crystal & space group & theory & remark & result \\
\hline
cubic LaP₂ & Fm3̄m & r2SCAN-L & - & conventional cell volume 318.9 Å³; number of formula units Z 4; volume per atom 26.58 Å³ \\
WTaCN & Pm & r²SCAN & - & conventional cell volume 171.0 Å³; number of atoms in the cell 16; volume per atom 10.69 Å³ \\
trigonal Al₃PBi₂ & P3m1 & LDA & - & conventional cell volume 162.1 Å³; number of formula units Z 1 \\
tetragonal ordered Rb₀.₅K₀.₅MgBi & P4mm & PET-OMAD-S (machine-learned potential) & - & conventional cell volume (6 atoms) 204.2 Å³ \\
tetragonal SrRuO₃ & I4/mcm & GGA-PBEsol & - & conventional cell volume (20 atoms) 237.8 Å³; volume per atom 11.89 Å³ \\
tetragonal Y₂CoAl₈ & P4/mmm & r²SCAN & - & conventional cell volume (Z = 1) 195.8 Å³ \\
monoclinic SrBe₄O₅ & P2₁/c & r²SCAN & - & conventional cell volume (40 atoms) 387.2 Å³; volume per atom 9.680 Å³ \\
Rb3Na2Os2O11 & P1 & r²SCAN & - & conventional cell volume 310.0 Å³; number of atoms in the cell 18 \\
tetragonal Au₂ZnO₄ & I4₁/a & MACE-MPA-0 (machine-learned potential) & - & conventional cell volume 353.4 Å³; number of formula units Z 4; volume per atom 12.62 Å³ \\
orthorhombic La₂Cu & Pnnm & GGA-PBEsol & - & conventional cell volume (Z = 2) 176.9 Å³ \\
triclinic Tl₂HgMnBr₆ & P1̄ & r2SCAN+U+rVV10 & - & conventional cell volume (10 atoms) 306.2 Å³ \\
monoclinic Sc₇Ti₂TaN₁₀ & C2/m & r²SCAN & - & conventional cell volume (Z = 2) 431.2 Å³; volume per atom 10.78 Å³ \\
Te2O2SeS & Pm & rev-vdW-DF2 & doubtful: it relaxed to a cell whose proportions differ from the given one's by over 8% & conventional cell volume (Z = 1) 114.6 Å³ \\
trigonal MgIr₂Zn₃Ge₂ & P3m1 & r²SCAN & - & conventional cell volume 126.3 Å³; number of formula units Z 1; volume per atom 15.79 Å³ \\
Mo5WH6 & P-62m & r2SCAN+SOC & - & conventional cell volume (12 atoms) 104.6 Å³ \\
monoclinic CuMo₂O₇ & P2/c & HSE06 & - & conventional cell volume (Z = 6) 954.6 Å³ \\
Cd(NH3)2B6O10N2H6 & Fdd2 & r2SCAN+rVV10 & - & conventional cell volume 1991 Å³; number of formula units Z 8; volume per atom 7.540 Å³ \\
monoclinic InHfZr₄N₄ & Cm & r²SCAN & - & conventional cell volume 293.0 Å³; number of formula units Z 2 \\
monoclinic Ca₂BiNbO₆ & C2/m & r²SCAN & - & conventional cell volume (Z = 2) 279.2 Å³ \\
Ba2Y2AsP & Imma & GGA-PBEsol & - & conventional cell volume (24 atoms) 817.1 Å³ \\
tetragonal Na₂LiPS₄ & I4̄ & HSE06 & - & conventional cell volume (16 atoms) 343.8 Å³ \\
triclinic Sr₂Sc₂B₄O₁₁ & P1̄ & r²SCAN & - & conventional cell volume 414.6 Å³; number of atoms in the cell 38 \\
monoclinic Sr₃Si₂As₄ & C2/c & r2SCAN+rVV10 & - & conventional cell volume (Z = 4) 962.3 Å³; volume per atom 26.73 Å³ \\
tetragonal CsAgTe & P4/nmm & PET-OMAD-S (machine-learned potential) & - & conventional cell volume 202.3 Å³; number of formula units Z 2 \\